Computed values

## KTlTiF6 (space group P312, no. 149)
DFT (r2SCAN) results
valence-band hole effective mass within the ab plane: 1.6 m_e
hole mass parallel to the c-axis: 1.5 m_e

## C14H16CdN2O6 (space group P2_1/c, no. 14)
r²SCAN+rVV10 results
hole effective mass mh* at 3° from the (100) normal: 2.3 m_e
hole effective mass along b: 6.1 m_e
hole eff. mass (3° from c): 9.9 m_e

## Cs2Pd(NO2)2Cl2 (space group P-1, no. 2)
DFT (r2SCAN) results
hole effective mass at 19 degrees from the crystallographic a direction: 14 m_e
mh* (15° from b*): 22 m_e
hole mass mh at 20 degrees from [10−1]: 31 m_e

## Tl4BiCl7 (space group C2/m)
r²SCAN+rVV10 results
hole effective mass along b: 0.92 m_e
hole effective mass at 12° from the c* axis: 1.8 m_e
hole effective mass at 12 degrees from the crystallographic a direction: 4.0 m_e

## Sr3FeO4F (space group I4/mcm, no. 140)
r²SCAN+U results
valence-band hole effective mass within the ab plane: 16 m_e
hole mass parallel to the c-axis: 5.8 m_e

## Cs3Ca2PuO6 (space group C2/m)
DFT (r2SCAN) results
hole effective mass at 11° from the c* axis: 5.3 m_e
hole effective mass at 11 degrees from the crystallographic a direction: 7.7 m_e
hole effective mass along b: 23 m_e

## RbKTeO3 (space group P321, no. 150)
DFT (r2SCAN) results
valence-band hole effective mass within the ab plane: 13 m_e
hole mass parallel to the c-axis: 2.8 m_e

## La6IrO12 (space group R-3, no. 148)
DFT (r2SCAN) results
valence-band hole effective mass within the ab plane: 14 m_e
hole mass parallel to the c-axis: 27 m_e

## BaIrCl6 (space group C2/c)
r²SCAN+rVV10 results
hole effective mass perpendicular to the ab plane: 4.2 m_e
effective hole mass parallel to a: 11 m_e
hole effective mass along b: 13 m_e

## C12H12O2S (space group P1, no. 1)
r²SCAN+rVV10 results
hole mass mh at 4 degrees from [1−10]: 3.3 m_e
hole mass mh at 5 degrees from [110]: 35 m_e

## SrPb2SnCl8 (space group Pmmm, no. 47)
r²SCAN+rVV10 results
hole effective mass along b: 1.2 m_e
effective hole mass parallel to a: 3.7 m_e
hole mass parallel to the c-axis: 24 m_e

## NaScCl4 (space group C2/c, no. 15)
r²SCAN+rVV10 results
effective hole mass parallel to a: 1.2 m_e
hole effective mass along b: 3.4 m_e
hole effective mass perpendicular to the ab plane: 16 m_e

## Ag6ClF7 (space group R3)
DFT (r2SCAN) results
valence-band hole effective mass within the ab plane: 1.2 m_e
hole mass parallel to the c-axis: 14 m_e

## PbIn2NpCl8 (space group P2/m, no. 10)
r²SCAN+rVV10 results
hole mass mh at 7 degrees from [101]: 0.97 m_e
hole effective mass along b: 6.0 m_e
hole mass mh at 22 degrees from [10−1]: 7.7 m_e

## C2H4N4O3S (space group P21/c)
r²SCAN+rVV10 results
hole effective mass at 8° from the c* axis: 1.7 m_e
hole effective mass along b: 5.1 m_e
hole effective mass at 8 degrees from the crystallographic a direction: 7.2 m_e

## ordered Na0.5Li0.5AcTe2 (space group P2/m, no. 10)
r²SCAN+rVV10 results
effective hole mass mh along the reciprocal axis a*: 0.37 m_e
hole effective mass along b: 1.7 m_e
hole mass parallel to the c-axis: 1.7 m_e

## Na3Cr2SbTe6 (space group C2/m, no. 12)
r²SCAN+rVV10 results
hole mass mh at 15 degrees from [10−1]: 0.55 m_e
hole effective mass along b: 1.2 m_e
hole mass mh at 10 degrees from [101]: 3.6 m_e

## ordered Cs0.5Rb0.5GaBr4 (space group R-3, no. 148)
r²SCAN+rVV10 results
valence-band hole effective mass within the ab plane: 7.5 m_e
hole mass parallel to the c-axis: 6.8 m_e

## C12H7NO3 (space group P-1, no. 2)
r²SCAN+rVV10 results
mh* (16° from b*): 4.2 m_e
hole effective mass at 18 degrees from the crystallographic a direction: 12 m_e
hole eff. mass (12° from c): 23 m_e

## KCO2N6 (space group P-1, no. 2)
DFT (r2SCAN) results
hole mass mh at 6 degrees from [101]: 1.6 m_e
hole effective mass at 29 degrees from the crystallographic a direction: 3.9 m_e

## BaIn2ZrF8 (space group P2/m, no. 10)
DFT (r2SCAN) results
hole effective mass along b: 0.93 m_e
hole effective mass mh* at 10° from the (100) normal: 1.6 m_e
hole eff. mass (10° from c): 6.0 m_e

## Mg2Cd3TeS4 (space group I-4m2)
r²SCAN+rVV10 results
valence-band hole effective mass within the ab plane: 0.39 m_e

## Ag3F8 (space group P2_1/c, no. 14)
DFT (r2SCAN) results
hole effective mass along b: 10 m_e
hole eff. mass (6° from c): 29 m_e

## double perovskite Nd2CoMnO6
r²SCAN+U results
hole effective mass at 10° from the c* axis: 1.6 m_e
hole effective mass along b: 2.0 m_e
hole effective mass at 10 degrees from the crystallographic a direction: 2.1 m_e